First-principles data

Within r2SCAN, Al₁₆Ni₃Hf₄ in No. 123 is found to have a reflectivity (450 nm) of 53 %, a reflectivity (550 nm) of 54 %, a reflectivity (633 nm) of 55 % and a reflectivity (650 nm) of 56 %. Within r2SCAN, Mn6Ni16As7 in Fm-3m is found to have a reflectivity (450 nm) of 48 %, a reflectivity (550 nm) of 48 %, a reflectivity (633 nm) of 52 % and a reflectivity (650 nm) of 53 %. Within r2SCAN, PtNi₂Nb₂ in No. 127 is found to have a reflectivity (450 nm) of 59 %, a reflectivity (550 nm) of 55 %, a reflectivity (633 nm) of 51 % and a reflectivity (650 nm) of 51 %. In₃Au₂IrZr₂Hf in No. 38 was studied in r2SCAN, where its reflectivity (450 nm) equals 45 %, its reflectivity (550 nm) equals 52 %, its reflectivity (633 nm) equals 53 % and its reflectivity (650 nm) equals 52 %. Within r2SCAN, Au₄ZrSc in No. 123 is found to have a reflectivity (450 nm) of 50 %, a reflectivity (550 nm) of 50 %, a reflectivity (633 nm) of 49 % and a reflectivity (650 nm) of 49 %. Within r²SCAN+U, Sr2CoFeO6 in I4/mmm is found to have a reflectivity (450 nm) of 37 %, a reflectivity (550 nm) of 38 %, a reflectivity (633 nm) of 34 % and a reflectivity (650 nm) of 33 %. Within r2SCAN, Pd₉Y₂La in No. 166 is found to have a reflectivity (450 nm) of 56 %, a reflectivity (550 nm) of 58 %, a reflectivity (633 nm) of 60 % and a reflectivity (650 nm) of 59 %. AlTa₄B₁₀ in No. 191 was studied in r2SCAN, where its reflectivity (450 nm) equals 53 %, its reflectivity (550 nm) equals 60 %, its reflectivity (633 nm) equals 66 % and its reflectivity (650 nm) equals 66 %. Within r2SCAN, CuNiMg₄ in No. 124 is found to have a reflectivity (450 nm) of 71 %, a reflectivity (550 nm) of 70 %, a reflectivity (633 nm) of 72 % and a reflectivity (650 nm) of 72 %. Within r2SCAN, ordered LaIn₁.₅Al₀.₅ in No. 69 is found to have a reflectivity (450 nm) of 48 %, a reflectivity (550 nm) of 54 %, a reflectivity (633 nm) of 60 % and a reflectivity (650 nm) of 60 %. Within r2SCAN, CuRh₂Ta in No. 225 is found to have a reflectivity (450 nm) of 56 %, a reflectivity (550 nm) of 48 %, a reflectivity (633 nm) of 40 % and a reflectivity (650 nm) of 44 %. Within r²SCAN+rVV10, Bi₂Y₃Sb in No. 164 is found to have a reflectivity (450 nm) of 40 %, a reflectivity (550 nm) of 41 %, a reflectivity (633 nm) of 41 % and a reflectivity (650 nm) of 41 %. Sc2Zn3Ge3 in Pmmm was studied in r2SCAN, where its reflectivity (450 nm) equals 66 %, its reflectivity (550 nm) equals 66 %, its reflectivity (633 nm) equals 65 % and its reflectivity (650 nm) equals 65 %. IrRhHf in No. 194 was studied in r2SCAN, where its reflectivity (450 nm) equals 55 %, its reflectivity (550 nm) equals 47 %, its reflectivity (633 nm) equals 50 % and its reflectivity (650 nm) equals 50 %. Within r2SCAN, Ga₄AuNi₃La₂ in No. 115 is found to have a reflectivity (450 nm) of 48 %, a reflectivity (550 nm) of 56 %, a reflectivity (633 nm) of 59 % and a reflectivity (650 nm) of 60 %. Th6Mn23-type Y6Fe23 in Fm-3m was studied in r2SCAN, where its reflectivity (450 nm) equals 51 %, its reflectivity (550 nm) equals 50 %, its reflectivity (633 nm) equals 53 % and its reflectivity (650 nm) equals 53 %.